DFT results

| formula | symmetry | case | theory | remark | result | observed |
|---|---|---|---|---|---|---|
| amorphous Ge14As8Te78 | - | - | r²SCAN+rVV10 | a learned potential made the glass; this method failed its lab check; its conductivities tend to be low | Allen-Feldman thermal conductivity (100 K) 0.120 W/(m K); Allen-Feldman thermal conductivity (150 K) 0.123 W/(m K); Allen-Feldman thermal conductivity (200 K) 0.125 W/(m K); Allen-Feldman thermal conductivity (250 K) 0.126 W/(m K); Allen-Feldman thermal conductivity (400 K) 0.126 W/(m K); Allen-Feldman thermal conductivity (500 K) 0.126 W/(m K) | - |
| Cu3TaTe3Se | R3m | holes | r²SCAN + spin-orbit coupling | The undoped crystal's own electrons and holes change the coefficient by 10 μV/K or more up to 10¹⁸ per cm³ at 900 K, and the second set's often at heavier doping and lower temperature too. Those values hang on the gap, and on giving electrons and holes the same relaxation time. r2SCAN usually makes a gap too narrow. HSE06 gives these bands a gap of 1.60 eV | Seebeck coefficient at 300 K (doping 1e+18 per cm³) 387 μV/K; Seebeck coefficient at 300 K (doping 1e+19 per cm³) 198 μV/K; Seebeck coefficient at 300 K (doping 1e+20 per cm³) 72 μV/K; Seebeck coefficient at 300 K (doping 1e+21 per cm³) 51 μV/K | - |
| trigonal Cr<sub>2</sub>S<sub>3</sub> | - | (10-10) facet, terminated by Cr<sub>3</sub>S<sub>4</sub> over Cr<sub>2</sub>S<sub>4</sub>, from the bulk band edges | HSE06 | - | surface electron affinity 5.08 eV | - |
| rhombohedral Zr<sub>7</sub>Ba<sub>2</sub>O<sub>16</sub> | R-3 | native oxygen interstitial, in the growth that favours it most | r²SCAN with HSE06 band edges | further charges may be stable | formation energy with Fermi level at valence band top (charge +2) 0.30 eV; formation energy with Fermi level at valence band top (charge +1) 1.48 eV; formation energy with Fermi level at valence band top (charge 0) 2.46 eV; formation energy with Fermi level at valence band top (charge -1) 4.56 eV; formation energy with Fermi level at valence band top (charge -2) 6.86 eV | - |
| hexagonal AlB<sub>2</sub> | P6/mmm | - | r²SCAN | - | formation energy -0.05 eV/atom | formation enthalpy -16 kcal/mol (298 K) |
| Zn4SeS3 | R3m | - | r²SCAN | - | mean on site force constant (Zn) 108 N/m; mean on site force constant (Se) 161 N/m; mean on site force constant (S) 150 N/m | - |
| rhombohedral SnMnMg<sub>2</sub>O<sub>6</sub> | R3 | - | r²SCAN+U | - | mean spins with what they induce (Mn) 3 μB | - |
| cubic AlNiFeV | F-43m | - | r²SCAN + spin-orbit coupling | - | orbital moments (spins along a, V) 0.004 μB; orbital moments (spins along a, Fe) 0.003 μB; orbital moments (spins along a, Ni) 0.029 μB | - |
| cubic Fe<sub>3</sub>MnV<sub>4</sub> | Im-3m | double counting: fixed, bands: r2scan, kelvin: 600 | r²SCAN+DMFT at 600 K with a fixed double counting, paramagnetic | - | paramagnet's gap by DMFT 0.0 eV | - |
| Au2Bi2O2SSe | P4mm | - | r²SCAN+rVV10 | - | computed smallest direct gap 0.736 eV | - |
| monoclinic AuRbI<sub>3</sub> | C2/m | - | r²SCAN+rVV10 | - | highest phonon frequency 195 cm-1; highest longitudinal phonon frequency at gamma 195 cm-1; mean phonon frequency 71 cm-1; Debye temperature of the mean phonon frequency 137 K; widest phonon gap 22 cm-1; zero point energy 13.2 meV/atom | - |
| orthorhombic Ni<sub>3</sub>Yb<sub>2</sub>B<sub>6</sub> | Cmmm | - | r²SCAN | - | width of hyperbolic range 0.00 eV; mean interband ε2 from 800 to 2500 nm 44 | - |
| orthorhombic BiSr<sub>2</sub>TlO<sub>5</sub> | Immm | - | GW (G₀W₀@r²SCAN) | - | computed smallest direct gap 3.503 eV | - |
| orthorhombic CuPt<sub>2</sub>Mg | Cmmm | - | r²SCAN | - | unscreened plasma energy of free electrons 6.51 eV; least unscreened plasma energy over polarisations 5.97 eV; plasmonic quality −ε1/ε2 at 633 nm 0.20; sunlight absorbed by an opaque piece 34 %; daylight through a 10 nm film 25 %; width of hyperbolic range 0.00 eV | - |
| BaEr₂CoO₅ | Immm, #71 | - | r²SCAN | - | mean spins with what they induce (Co) 2.9 μB | - |
| CaBiO2F | P21/m | - | r²SCAN | - | elastic constant (C46) -16.5 GPa | - |